| Compound | Space group | Functional | C_v(50 K) [J/(mol K)] | C_v(100 K) [J/(mol K)] | C_v(200 K) [J/(mol K)] | C_v(298 K) [J/(mol K)] | C_v(600 K) [J/(mol K)] | C_v(1000 K) [J/(mol K)] | lab value |
|---|---|---|---|---|---|---|---|---|---|
| CsMgI3 | P63/mmc | r2SCAN+rVV10 | 80.5 | 106.0 | 119.0 | 122.0 | 124.0 | 124.5 | - |
| Ta6Zn7 | R-3m | r2SCAN | 90 | 213 | 289 | 307 | 320 | 322 | - |
| K3Si(NO3)F6 | P63/mmc | r2SCAN | 80 | 150 | 220 | 260 | 315 | 335 | - |
| InGa3N4 | P-43m | r2SCAN | 20.0 | 57.6 | 110.4 | 144.8 | 182.4 | 192.8 | - |
| NaScS2 | R-3m | r2SCAN | 15.6 | 50.8 | 82.0 | 90.8 | 97.6 | 98.8 | - |
| tetragonal sodium thiophosphate (Na3PS4) | - | r2SCAN | 53.6 | 111.2 | 159.2 | 177.6 | 193.6 | 197.6 | - |
| Na3SmBr6 | R-3 | r2SCAN+rVV10 | 127 | 200 | 235 | 243 | 248 | 249 | - |
| K2LiAlP2 | Ibam | r2SCAN | 31.2 | 76.2 | 119.4 | 134.4 | 145.8 | 148.2 | - |
| sarcopside ferrous orthophosphate (Fe3(PO4)2) | - | r2SCAN+U | 30 | 92 | 174 | 221 | 285 | 308 | - |
| Tl2Pt2O7 | Fd-3m | r2SCAN | 41 | 89 | 164 | 207 | 253 | 266 | - |
| Ga2V4O9 | C2/c | r2SCAN+U | 20 | 87 | 212 | 280 | 345 | 363 | - |
| GdScSi | I4/mmm | r2SCAN | 21.3 | 46.2 | 65.1 | 70.2 | 73.5 | 74.4 | - |
| YAlS3 | Pnma | r2SCAN | 21.0 | 59.0 | 98.5 | 111.5 | 121.0 | 123.5 | - |
| PtAu2F8 | P-1 | r2SCAN+rVV10 | 63 | 123 | 195 | 229 | 261 | 270 | - |
| Co(VO)2(PO4)2·4H2O | P-1 | r2SCAN+U | 51 | 146 | 286 | 375 | 510 | 578 | - |
| La2O(CN2)2 | C2/c | r2SCAN | 29.7 | 79.2 | 132.3 | 157.5 | 191.7 | 207.9 | - |
| Co4SnSe8 | F-43m | r2SCAN | 77 | 188 | 277 | 302 | 318 | 322 | - |
| Mg2Si5N8 | Cc | r2SCAN | 12 | 56 | 147 | 216 | 315 | 350 | - |
| Tl2GeO3 | Cmc21 | r2SCAN+rVV10 | 51.6 | 79.8 | 108.6 | 123.6 | 141.0 | 146.4 | - |
| B-type dysprosium(III) oxide (Dy2O3) | - | r2SCAN | 21.0 | 48.0 | 84.5 | 102.0 | 118.0 | 122.0 | Dy2O3 (Ia-3): heat capacity 116.3 J/(mol K) (298 K) |
| Cs2GeS4 | C2/m | r2SCAN+rVV10 | 73.5 | 113.4 | 147.7 | 160.3 | 170.8 | 172.9 | - |
| ditungsten nitride (W2N) | P63/mmc | r2SCAN | 12.6 | 33.0 | 52.8 | 62.1 | 71.1 | 73.5 | - |
| stranskiite (CuZn2(AsO4)2) | - | r2SCAN | 42 | 108 | 192 | 239 | 295 | 313 | - |
| enargite (Cu3AsS4) | - | r2SCAN | 52.8 | 109.6 | 164.0 | 181.6 | 195.2 | 197.6 | heat capacity 198.1 J/(mol K) (enargite, natural mineral) |